{"compound": "MgNb2Sc", "space_group": "#123", "method": "optB86b-vdW", "unit cell volume (4 atoms) [Å³]": 76.49}
{"compound": "PtTiS4", "space_group": "#10", "method": "PBE+D3(BJ)", "unit cell volume (6 atoms) [Å³]": 109.1}
{"compound": "AgMn5As2", "space_group": "#38", "method": "r2SCAN+rVV10", "unit cell volume [Å³]": 256.6, "number of atoms in the cell": 16, "volume per atom [Å³]": 16.04}
{"compound": "CsLiTeO4", "space_group": "I-4", "method": "SevenNet-0+D3(BJ) (machine-learned potential)", "unit cell volume [Å³]": 287.6, "number of formula units Z": 2}
{"compound": "GaAlTeSe4", "space_group": "#82", "method": "PBEsol+D3(BJ)", "unit cell volume (14 atoms) [Å³]": 333.4, "volume per atom [Å³]": 23.82}
{"compound": "Hf6AuAs2", "space_group": "P-62m", "method": "r2SCAN", "unit cell volume [Å³]": 177.2, "number of formula units Z": 1}
{"compound": "VHgAgO4", "space_group": "#62", "method": "r2SCAN", "unit cell volume [Å³]": 399.0, "number of atoms in the cell": 28}
{"compound": "WNb2Ta3", "space_group": "#65", "method": "HSE06", "unit cell volume [Å³]": 210.8, "number of formula units Z": 2, "volume per atom [Å³]": 17.57}
{"compound": "RuNbS4", "space_group": "#12", "method": "r2SCAN", "unit cell volume (24 atoms) [Å³]": 480.2}
{"compound": "SnAu2In2", "space_group": "#11", "method": "r2SCAN", "unit cell volume (Z = 2) [Å³]": 243.3}
{"compound": "Na2Al2STeSe2", "space_group": "C2", "method": "r2SCAN", "unit cell volume [Å³]": 430.0, "number of atoms in the cell": 16}
{"compound": "GaIn2P2As", "space_group": "#8", "method": "PBE", "unit cell volume [Å³]": 611.3, "number of atoms in the cell": 24, "volume per atom [Å³]": 25.47}
{"compound": "zinc metasilicate", "space_group": "#161", "method": "rigid-ion Morse (force field)", "unit cell volume (hexagonal axes) [Å³]": 265.6, "number of atoms in the cell": 30}
{"compound": "HgGeSe2", "space_group": "#31", "method": "PBEsol", "unit cell volume [Å³]": 187.7, "number of atoms in the cell": 8}
{"compound": "Ga2SeS", "space_group": "Cm", "method": "PET-OMat-S+D3(BJ) (machine-learned potential)", "remark": "doubtful: it relaxed to a cell whose proportions differ from the given one's by over 8%", "unit cell volume [Å³]": 181.8, "number of formula units Z": 2, "volume per atom [Å³]": 22.73}
{"compound": "trogtalite (cobalt diselenide)", "method": "RPBE", "unit cell volume (12 atoms) [Å³]": 206.9}
{"compound": "SnY2La", "space_group": "#123", "method": "rev-vdW-DF2", "unit cell volume (Z = 1) [Å³]": 123.7}
{"compound": "C12H15IO6", "space_group": "#4", "method": "r2SCAN+rVV10", "unit cell volume [Å³]": 608.6, "number of atoms in the cell": 68}
{"compound": "CaAg2NI", "space_group": "#123", "method": "PET-OMAD-S (machine-learned potential)", "unit cell volume [Å³]": 97.00, "number of atoms in the cell": 5, "volume per atom [Å³]": 19.40}
{"compound": "GaTl3Ni4Mn4Nb4", "space_group": "#215", "method": "r2SCAN", "remark": "not the ground state; doubtful", "unit cell volume (Z = 1) [Å³]": 247.8}
{"compound": "Ni2VNb5", "space_group": "#115", "method": "PBEsol", "unit cell volume (8 atoms) [Å³]": 122.7}
{"compound": "Zn8Se4TeS3", "space_group": "#160", "method": "PBEsol", "unit cell volume (hexagonal axes) [Å³]": 1048, "number of formula units Z": 3}
{"compound": "SnTiCa2O6", "space_group": "#225", "method": "MS2", "unit cell volume (40 atoms) [Å³]": 491.5}
{"compound": "VKRbSb", "space_group": "#57", "method": "PBE", "unit cell volume [Å³]": 616.5, "number of atoms in the cell": 16}